Simulation summary

Sn4PbSe5 (R-3m) by MACE-MPA-0 (machine-learned potential) -> lowest optical phonon at the zone centre (negative if imaginary) 33.25 cm⁻¹
BaLaSn2Ge2 (P-3m1) by DFT-PBEsol -> lowest optical phonon at the zone centre (negative if imaginary) 63.92 cm⁻¹
ThO2 (Fm-3m) by DFT-PBEsol -> lowest optical phonon at the zone centre (negative if imaginary) 282.9 cm⁻¹, mean lattice thermal conductivity at 300 K 17.58 W/(m K), mean lattice thermal conductivity at 300 K with a single isotope of each element 17.59 W/(m K); vs measured: thermal conductivity 13 W/(m K) (300 K, sample density 9.1 g/cm3)
Au2ZnGa2 (P-3m1) by DFT (r2SCAN) -> lowest optical phonon at the zone centre (negative if imaginary) 16.32 cm⁻¹
Ca3GeO5 (P-43m) by hybrid DFT (HSE06) -> lowest optical phonon at the zone centre (negative if imaginary) 147.9 cm⁻¹
SnNiF6 (R-3), -3% [0001] uniaxial strain by DFT-PBEsol -> lowest optical phonon at the zone centre (negative if imaginary) 122.4 cm⁻¹
Sn3TiS6Te2 (P3m1) by HSE06+D3(BJ) -> lowest optical phonon at the zone centre (negative if imaginary) 20.85 cm⁻¹
ZrMo2N (Cmmm) by DFT-PBEsol -> lowest optical phonon at the zone centre (negative if imaginary) 132.8 cm⁻¹
MnS2 (R-3m), biaxial ε∥ = +3.6%, (0001) plane by DFT (LDA) -> lowest optical phonon at the zone centre (negative if imaginary) 268.1 cm⁻¹
TlK2Cl3 (Immm), under biaxial strain of +1.5% in the (100) plane, other dimensions fixed by SevenNet-0 (machine-learned potential) -> lowest optical phonon at the zone centre (negative if imaginary) 35.31 cm⁻¹
ordered InP0.5As0.5 (P3m1) by DFT-PBEsol -> lowest optical phonon at the zone centre (negative if imaginary) 43.74 cm⁻¹, mean lattice thermal conductivity at 300 K 30.18 W/(m K), lattice thermal conductivity across the c axis at 300 K 29.83 W/(m K), lattice thermal conductivity along the c axis at 300 K 30.86 W/(m K), mean lattice thermal conductivity at 300 K with a single isotope of each element 30.27 W/(m K)
AuSeO3 (P-1) by r2SCAN+D3(BJ) -> lowest optical phonon at the zone centre (negative if imaginary) 44.34 cm⁻¹
ZrV3 (Fm-3m) by PET-MAD-S 1.6 (machine-learned potential) -> lowest optical phonon at the zone centre (negative if imaginary) 127.5 cm⁻¹
Ag2PtF6 (R-3) by DFT (LDA) (remark: doubtful: it relaxed to a cell whose proportions differ from the given one's by over 8%) -> lowest optical phonon at the zone centre (negative if imaginary) 56.27 cm⁻¹
WRu3 (Pm-3m) by AM05 -> lowest optical phonon at the zone centre (negative if imaginary) 124.8 cm⁻¹
ordered SnS0.8Se0.2 (R-3m), constrained to the Pb5S4Se lattice by DFT-PBEsol -> lowest optical phonon at the zone centre (negative if imaginary) -77.09 cm⁻¹
Ca2LaSi6 (P6/mmm) by PET-OMat-S (machine-learned potential) -> lowest optical phonon at the zone centre (negative if imaginary) 28.24 cm⁻¹
InHgPS (R3m) by DFT (r2SCAN) -> lowest optical phonon at the zone centre (negative if imaginary) 29.33 cm⁻¹
alpha-KHF2 (I4/mcm) by r2SCAN+D3(BJ) -> lowest optical phonon at the zone centre (negative if imaginary) 98.03 cm⁻¹, mean electronic relative permittivity 1.890, long-wavelength refractive index (mean over directions) 1.375, birefringence (extraordinary less ordinary index) -0.022; vs measured: refractive index 1.354 (single crystal, at 589 nm, in the basal plane)
NiAs-type BaO (P63/mmc), -3% biaxial strain in the (11-20) plane, other dimensions held by DFT-PBEsol -> lowest optical phonon at the zone centre (negative if imaginary) 93.30 cm⁻¹
HfZn6O8 (Fm-3m) by r2SCAN+D3(BJ) -> lowest optical phonon at the zone centre (negative if imaginary) 51.66 cm⁻¹, mean electronic relative permittivity 4.508, long-wavelength refractive index (mean over directions) 2.123, birefringence (extraordinary less ordinary index) 0.000
Ge2SnSSe2 (P-3m1) by AM05 -> lowest optical phonon at the zone centre (negative if imaginary) -53.72 cm⁻¹
tetragonal KN3, -3% axial strain along [100] at fixed cross-section by DFT-PBEsol -> lowest optical phonon at the zone centre (negative if imaginary) 100.5 cm⁻¹, mean electronic relative permittivity 2.649, long-wavelength refractive index (mean over directions) 1.627; vs measured: unstrained KN3 (I4/mcm): electronic permittivity 2.3
NbMoSnC (P-3m1) by DFT-PBEsol -> lowest optical phonon at the zone centre (negative if imaginary) 64.09 cm⁻¹